First-principles data

When VCu₆In (No. 123) is calculated with r2SCAN meta-GGA (remark: not the ground state), the magnetic moment is 2.39 μB/formula unit.